At the r²SCAN+rVV10 level, Na2 Pu1 Sc1 Te4 (space group P2/m) shows a cell volume per atom of 30.5 Å3/atom. At the r²SCAN+rVV10 level, the Bi(011̄2)/1L ZrSe₃ contact (remark: the sheet didn't stay whole) shows an unrelaxed work of separation W_sep of 0.554 J/m2, an interface distance d of 3.42 Å and a WF of the contact of 4.19 eV. According to DFT (r2SCAN), AgBF₄ (silver(I) tetrafluoroborate) (space group Cmcm) has a hull distance of 12 meV/atom, a cohesive energy of 4.60 eV/atom and a mass density of 4.04 g/cm^3. At the DFT (r2SCAN) level, the P1 V3 (101) surface (space group I4̄) shows a surface energy per unit area of 2.62 J/m2. At the HSE06 with spin-orbit coupling level, As4 Ga4 S1 Zn1 (space group Imm2) (donors: 5, acceptors: 5, bias: 0.3) shows a theoretical offset of the lowest direct gap above the band gap of 0.00 eV and an electron density-of-states effective mass on the n side of 0.12 m_e. At the DFT (r2SCAN) level, LaNiC₂ (lanthanum nickel carbide) (space group Amm2) shows a La 5d PDOS at EF (states/eV/La atom) of 0.92, a La 4f PDOS at EF (states/eV/La atom) of 0.086, a Ni 3d PDOS at EF (states/eV/Ni atom) of 0.39 and a C 2p PDOS at EF (states/eV/C atom) of 0.22. According to DFT (r2SCAN), Al5 Ca2 Sn1 Sr3 (space group P6̄m2) (remark: metallic, and in good metals electrons carry most of the heat) has a K/G of 1.74, a longitudinal acoustic velocity of 4.69 km/s, a transverse sound velocity of 2.68 km/s, an average sound velocity of 2.97 km/s, a θ_Debye of 293 K and a lower limit of lattice thermal conductivity of 0.61 W m-1 K-1. At the DFT (r2SCAN) level, ordered Hf₀.₅Zr₀.₅O₂ (space group P2₁/c) shows an rms atomic displacement of hafnium per Cartesian direction at 0 K of 0.028 Å, an rms atomic displacement of zirconium per Cartesian direction at 0 K of 0.034 Å and an rms atomic displacement of oxygen per Cartesian direction at 0 K of 0.055 Å. At the HSE06 + SOC level, GaAs/In0.375Ga0.625As0.4375P0.5625 on GaAs(001) shows a conduction-band edge of In₀.₃₇₅Ga₀.₆₂₅As₀.₄₃₇₅P₀.₅₆₂₅ above that of GaAs of -0.008 eV, a valence-band edge of GaAs above that of In₀.₃₇₅Ga₀.₆₂₅As₀.₄₃₇₅P₀.₅₆₂₅ of 0.180 eV, a theoretical Eg(GaAs) of 1.304 eV and a theoretical Eg(In₀.₃₇₅Ga₀.₆₂₅As₀.₄₃₇₅P₀.₅₆₂₅) of 1.476 eV. According to r²SCAN+U, Cr1 Mo1 O6 Sr2 (space group P2₁/c) has a Nv at 300 K of 3.4e+20 per cm³, an energy separation to the next valence band of the same spin of 0.00 eV and an absolute energy difference between the majority- and minority-spin VBMs of 0.57 eV. At the DFT (r2SCAN) level, La1 Mo1 O6 Sc1 (space group P312) shows a Raman shift Δν̃ of the most intense peak of 769 1/cm, a percent area of the most intense Raman band of 36, a scattering efficiency of the strongest Raman-active phonon of 520 ×10⁻⁹ per cm per sr, a Raman scattering efficiency dS/dΩ summed over all modes of 1500 ×10⁻⁹ per cm per sr and an average electronic contribution to the dielectric constant of 4.76. According to hybrid DFT (HSE06), MgMnMo2N4 (space group P2/c) has a theoretical minimum vertical gap between the valence and conduction bands of 1.89 eV. According to r²SCAN+rVV10 shifted to the HSE06 gap, Fr2 H2 Pt1 (space group I4/mmm) has a refractive index in the long-wavelength limit of 2.32, an electronic contribution to the dielectric constant of 5.36, a 589 nm refractive index of 2.93, a long-wavelength birefringence of 0.201, an optical anisotropy Δn (589 nm) of 0.869 and a direct absorption edge (α = 1 μm⁻¹) of 2.07 eV. At the hybrid DFT (HSE06) level, the point defect Li_Zn in zinc silicate-III (space group Pnma) (remark: further charges may be stable) shows a charge-state transition level (0/-) referenced to the VBM of 0.76 eV and a charge-state transition level (0/-) under the CBM of 3.95 eV. At the r²SCAN+rVV10 level, Na3 Pa1 Te6 Th2 (space group C2/m) shows an average Bader charge of Na of 0.85 e, an average Bader charge of Th of 1.83 e, an average Bader charge of Pa of 1.61 e and an average Bader charge of Te of -1.31 e. According to DFT-LDA, a 2D form of NiCl₂ (nickel(II) chloride) (space group P6₃mc) (layer count 3) has a surface ionization energy of 6.29 eV. At the HSEsol level, F6 H1 Na1 Ti1 (space group C2/c) shows a net magnetic moment μ of 0.00 μB per atom. In the lab, unstrained Pt (Fm-3m) shows a band gap of 0 eV (a metal, no gap). At the hybrid DFT (HSE06) level, fcc platinum (+3% strain along [001], no Poisson relaxation) shows a theoretical electronic band gap of 0.00 eV. At the DFT (r2SCAN) level, As1 Ga4 P2 Sb1 (space group P3m1) (+1% uniaxial deformation along [11̄00]) (remark: without LO-TO splitting) shows a maximum zone-center phonon frequency (no LO-TO splitting) of 365 1/cm. According to DFT (r2SCAN), Bi2Ga2Al2O9 (space group Pbam) has an average electron effective mass of 0.62 m_e. At the r²SCAN+rVV10 level, amorphous GeSiSe (atomic ratio Ge:Si:Se = 29:18:53) (remark: a learned potential made the glass; this method failed its lab check; its conductivities tend to be low) shows a diffuson thermal conductivity (Allen-Feldman) at 300 K of 0.171 W m-1 K-1 and a thermal diffusivity a (T = 300 K) of 0.125 mm²/s. At the DFT (r2SCAN) level, Mg4 Si4 Sr3 (space group Immm) shows an electronic density of states at the Fermi level N(EF) of 0.084 per eV per atom. According to r²SCAN with HSE06 band edges, the point defect C_O in AgNO₃ (silver nitrate) (space group R3c) (at the chemical potentials of the host's decomposition phases) has a formation energy at the VBM for charge state +1 of 8.17 eV, a formation energy at the VBM for charge state 0 of 8.34 eV, a formation energy at the VBM for charge state -1 of 10.69 eV and a formation energy at the VBM for charge state -2 of 14.36 eV. According to r²SCAN + SOC, Co1 Ni4 Pt3 (space group C2/m) has a spin magnetization μ₀M of 0.69 T. At the r²SCAN+rVV10 level, C₁₇H₁₃NO₄Ti (space group P2₁) shows an a-axis electron effective mass of 1.7 m_e and an effective mass of electrons along the crystallographic b axis of 3.8 m_e. According to hybrid DFT (HSE06), the Ga1 Ru4 Ti5 (110) surface (space group P4/mmm) (film thickness 4.3 Å) has a density of states within about 0.2 eV of the Fermi energy of 0.543 states/eV per atom. According to DFT (r2SCAN), Au4 Ba3 Sr2 (space group C2/m) has a mean Ba Bader volume of 31.9 Å3, a mean Sr Bader volume of 33.5 Å3 and a mean Au Bader volume of 47.3 Å3. At the DFT (r2SCAN) level, Ni8 Pt1 (space group I4/mmm) shows an Im ε_inter at ħω = 0.5 eV of 48, an Im ε_inter at ħω = 0.75 eV of 30, an Im ε_inter at ħω = 1 eV of 30, an Im ε_inter at ħω = 1.25 eV of 36, an Im ε_inter at ħω = 1.5 eV of 32 and an Im ε_inter at ħω = 2 eV of 22. According to optB88-vdW, Os3As2 (space group P-3m1) has a softest optical mode frequency at q = 0 (negative if unstable) of 79.35 1/cm. At the mBEEF level, Au1 Cu1 Ga2 O4 (space group P6̄m2) (remark: doubtful: the cell isn't fully relaxed) shows a theoretical electronic band gap of 0.42 eV. According to DFT (r2SCAN), Au1 Ca6 Pd5 (space group Immm) has a Ca 3d PDOS at EF (states/eV/Ca atom) of 0.20, a Pd 4d PDOS at EF (states/eV/Pd atom) of 0.084 and an Au 5d PDOS at EF (states/eV/Au atom) of 0.035. At the DFT (r2SCAN) level, O11 Yb2 Zr4 (space group Cm) shows a hull distance of 0.0 meV/atom, a cohesive energy of 7.10 eV/atom, a mass density of 7.20 g/cm^3 and a spin-orbit-corrected formation energy per atom of -3.696 eV/atom.